Calculations on Fe4HfSi2 (Pnnm) with DFT-r2SCAN yield a largest sphere-integrated spin magnetic moment of 2.34 μB and an energy of the lowest competing magnetic order relative to the lowest altermagnetic order of -97 meV per magnetic atom.
Calculations on PdNiSrSb2 (P4/nmm) with DFT-r2SCAN yield a wavelength of the dip in reflectivity of 440 nm and a dip reflectance of 29 %.
Calculations on BiAg3F7 (Cm) with DFT-r2SCAN yield an energy above the hull (EAH) of 39 meV/atom, an atomization energy per atom of 3.25 eV atom⁻¹, a crystallographic density Dx of 6.42 g/cm³ and a ΔHf (incl. SOC) of -1.652 eV atom⁻¹.
Calculations on holes in the valence band of Zn2MgSe3 (Cc) with HSE06 + spin-orbit coupling yield a Seebeck coefficient α for a doping density of 1e+18/cm³ at 300 K of 526 μV/K, a Seebeck coefficient α for a doping density of 1e+19/cm³ at 300 K of 330 μV/K, a Seebeck coefficient α for a doping density of 1e+20/cm³ at 300 K of 151 μV/K and a Seebeck coefficient α for a doping density of 1e+21/cm³ at 300 K of 51 μV/K.
Calculations on Ga3Fe2Mn4 (P-3m1) with DFT-r2SCAN yield a magnetization of 1.80 T and a Fermi-level spin polarization of -35 %.
Calculations on AlPt2V (Fm-3m) with DFT-HSE06 yield a softest optical mode frequency at q = 0 (negative if unstable) of 63.31 cm^-1.
With DFT-HSE06, we obtain for Co2AgLiF8 (Cmmm) a computed band gap of 0.9 eV.
Calculations on RbLaSiC4N8 (I-4) with DFT-HSE06 yield a computed minimum direct energy gap of 5.92 eV.
With anisotropic Eliashberg theory in r2SCAN, we obtain for NdZn2Ge2 (I4/mmm) an anisotropic Eliashberg Tc (r2SCAN) of 4.3 K.
Calculations on conduction-band electrons in PrKO2 (R-3m) with DFT-HSE06 yield a Seebeck coefficient α for a doping density of 1e+18/cm³ at 300 K of -548 μV/K, a Seebeck coefficient α for a doping density of 1e+19/cm³ at 300 K of -351 μV/K, a Seebeck coefficient α for a doping density of 1e+20/cm³ at 300 K of -166 μV/K and a Seebeck coefficient α for a doping density of 1e+21/cm³ at 300 K of -46 μV/K.
Calculations on Ba5GaSi2 (I4/mcm) with DFT-r2SCAN yield a crystallographic density Dx of 4.29 g/cm³.
Calculations on spinel Sc2MgSe4 (T/K = 600) with DFT-r2SCAN yield a frequency at which the normalised accumulated lattice thermal conductivity reaches 50% of 40 cm^-1 and a frequency at which the normalised accumulated lattice thermal conductivity reaches 90% of 105 cm^-1.
Calculations on Pd3Cu2Te4 (P-3m1) with r2SCAN+rVV10 yield an atomic volume of 21 Å³ per atom.
Calculations on Pnma BaCu2S2(100) on Amm2 BaTiO3(100) with r2SCAN+rVV10 yield an interfacial work of separation of 1.22 J m-2, a shortest interatomic distance across the interface of 2.40 Å and an interfacial dipole energy of -1.76 eV.
Calculations on ZrTi3O2S2 (P3m1) with SevenNet-0 (machine-learned potential) (remark: doubtful: it relaxed to a cell whose proportions differ from the given one's by over 8%) yield a softest optical mode frequency at q = 0 (negative if unstable) of 35.57 cm^-1.
With r2SCAN+rVV10, we obtain for C12H12BrPS (P-1) an energy above the hull (EAH) of 179 meV/atom, an atomization energy per atom of 4.78 eV atom⁻¹ and a crystallographic density Dx of 1.66 g/cm³.
Calculations on TcCs2Cl2F4 (C2/m) with r2SCAN+rVV10 yield a formation energy from the elements of -2.5 eV atom⁻¹.
Calculations on PtP2O6 (Pmna) with DFT-r2SCAN yield a vibrational Helmholtz energy A_vib at 50 K of 99 meV/atom, a vibrational Helmholtz energy A_vib at 100 K of 97 meV/atom, a vibrational Helmholtz energy A_vib at 200 K of 89 meV/atom, a vibrational Helmholtz energy A_vib at 298 K of 76 meV/atom, a vibrational Helmholtz energy A_vib at 600 K of 5 meV/atom and a vibrational Helmholtz energy A_vib at 1000 K of -139 meV/atom.
With r2SCAN + spin-orbit coupling, we obtain for La4O4(PO4)Cl (Pmn21) a valence-band spin splitting Δv of 0.00 meV and a conduction-band spin splitting Δc of 0.00 meV.
With r2SCAN+rVV10, we obtain for SnBa2CsS4 (Cmcm) a shortest Sn–S bond length of 2.45 Å, a shortest Ba–S bond length of 3.09 Å and a shortest Cs–S bond length of 3.70 Å.
With r2SCAN with HSE06 band edges, we obtain for a magnesium vacancy (V_Mg) in MgSeO4 (Cmcm) a number of unpaired electrons per defect of charge +2 of 2, a number of unpaired electrons per defect of charge 0 of 2, a number of unpaired electrons per defect of charge -1 of 1 and a number of unpaired electrons per defect of charge -2 of 0.00.
Calculations on PtSe2 (R-3m) with r2SCAN+rVV10 (remark: without LO-TO splitting) yield a highest Γ-point phonon frequency of 230 cm^-1.
Calculations on TiIr2 (C2/m) with DFT-r2SCAN yield an interband imaginary permittivity ε″ at 3 eV of 31 and an interband imaginary permittivity ε″ at 5 eV of 11.
With DFT-r2SCAN, we obtain for TaNbMoRh (P4mm) an ε′(633 nm) of 5.5 and an imaginary part of the dielectric function at 633 nm of 42.
With HSE06+BSE, we obtain for GaAlNa4F10 (C2/m) (+5.4% [100]/[010] shear strain) an EB of the lowest-lying direct exciton of 2.260 eV, a lowest dipole-allowed exciton energy of 6.422 eV, a strong-absorption onset (α = 10 μm⁻¹) of 6.312 eV, a reflectance at 589 nm of 2.987 % and a n at 589 nm of 1.418.
Calculations on Bi4InAlSe8 (P2/m) with DFT-r2SCAN yield a minimum distance from In to its nearest neighbors of 2.744 Å and a first-shell In bond distance (max.) of 2.828 Å.
With HSE06, on the structure from r2SCAN, we obtain for Zr2BaO5 (Cmcm) an optical dielectric constant ε∞ calculated with HSE06 of 3.86.
Calculations on Ca12Ag6Ga (Im-3) with DFT-r2SCAN yield an ε′(633 nm) of -8.8 and an imaginary part of the dielectric function at 633 nm of 11.
With DFT-r2SCAN, we obtain for Ga3Pt4Sr2P (P-4m2) an interband imaginary permittivity ε″ at 3 eV of 7.9 and an interband imaginary permittivity ε″ at 5 eV of 4.8.
Calculations on the (010) facet of AlCaGeN3 (Cc) with DFT-r2SCAN yield a depth of the conduction band minimum below the vacuum level in semilocal DFT of 1.07 eV and an E_vac − E_VBM (semilocal DFT) of 4.20 eV.
In experiments on unstrained GaTe (monoclinic, C2/m), the band gap is 1.7 eV. With DFT (LDA), we obtain for rock-salt GaTe (under uniaxial strain of -0.5% in the [110] direction) a computed band gap of 0.0 eV.
Calculations on an oxygen vacancy (V_O) in delafossite CuYO2 (R-3m) (at the defect's most favorable μ limit) with r2SCAN with HSE06 band edges (remark: further charges may be stable) yield a formation energy for EF in the middle of the band gap of 3.97 eV.